First-principles data

Compound; Space group; Theory; Result
La3MgGa2; P-3m1; r²SCAN; "plasma frequency 2.23 eV; rms Fermi velocity 2.85 ×10⁵ m/s; resistivity times mean free path 35.1 ×10⁻¹⁶ Ω m²; lowest plasma frequency 2.02 eV; highest plasma frequency 2.33 eV; resistivity times mean free path along best axis 34.1 ×10⁻¹⁶ Ω m²"
CuCoHf4P2; No. 6; r²SCAN; "plasma frequency 2.02 eV; rms Fermi velocity 2.29 ×10⁵ m/s; resistivity times mean free path 29.6 ×10⁻¹⁶ Ω m²; lowest plasma frequency 1.30 eV; highest plasma frequency 2.52 eV; resistivity times mean free path along best axis 20.2 ×10⁻¹⁶ Ω m²"
TlAgMnBr5; C2/c; r2SCAN+U+rVV10; "plasma frequency 1.03 eV; rms Fermi velocity 2.18 ×10⁵ m/s; resistivity times mean free path 113 ×10⁻¹⁶ Ω m²; lowest plasma frequency 0.95 eV; highest plasma frequency 1.15 eV; resistivity times mean free path along best axis 104 ×10⁻¹⁶ Ω m²"
IrSmSi3; No. 107; r²SCAN; "plasma frequency 4.09 eV; rms Fermi velocity 6.48 ×10⁵ m/s; resistivity times mean free path 20.1 ×10⁻¹⁶ Ω m²; lowest plasma frequency 3.98 eV; highest plasma frequency 4.14 eV; resistivity times mean free path along best axis 19.6 ×10⁻¹⁶ Ω m²"
Sr3Sn2Bi4; C2/c; r2SCAN+rVV10; "plasma frequency 1.14 eV; rms Fermi velocity 4.04 ×10⁵ m/s; resistivity times mean free path 166 ×10⁻¹⁶ Ω m²; lowest plasma frequency 0.53 eV; highest plasma frequency 1.74 eV; resistivity times mean free path along best axis 75.6 ×10⁻¹⁶ Ω m²"
Tm2NiAs2; P63/mmc; r²SCAN; "plasma frequency 2.10 eV; rms Fermi velocity 4.03 ×10⁵ m/s; resistivity times mean free path 48.8 ×10⁻¹⁶ Ω m²; lowest plasma frequency 1.71 eV; highest plasma frequency 2.27 eV; resistivity times mean free path along best axis 43.9 ×10⁻¹⁶ Ω m²"
Pd2ScY; No. 123; r²SCAN; "plasma frequency 6.32 eV; rms Fermi velocity 7.09 ×10⁵ m/s; resistivity times mean free path 8.83 ×10⁻¹⁶ Ω m²; lowest plasma frequency 6.32 eV; highest plasma frequency 6.34 eV; resistivity times mean free path along best axis 8.67 ×10⁻¹⁶ Ω m²"
ScPtRa2O6; No. 225; r²SCAN; "plasma frequency 1.49 eV; rms Fermi velocity 1.58 ×10⁵ m/s; resistivity times mean free path 36.7 ×10⁻¹⁶ Ω m²; spin polarisation of current -100 %"